Computed values

[r²SCAN] Cu3AgP8 [P21]: net magnetic moment per formula unit = 0.00 μB
[r²SCAN] CaFePN [P4/nmm]: net magnetic moment per formula unit = 1.4 μB
[PBEsol] Mn3CoIr2Ge6 [Cmmm, #65] (remark: another spin order may be lower): net magnetic moment per formula unit = 5.24 μB
[r2SCAN+rVV10] CsI·2H2O [P4mm, #99]: net magnetic moment per formula unit = 0.00 μB